Q: What does PET-OMat-S (machine-learned potential) give for rhombohedral AlF3?
A: The volume of the conventional unit cell (hexagonal axes) is 277.8 Å³ and the number of atoms in the cell is 24.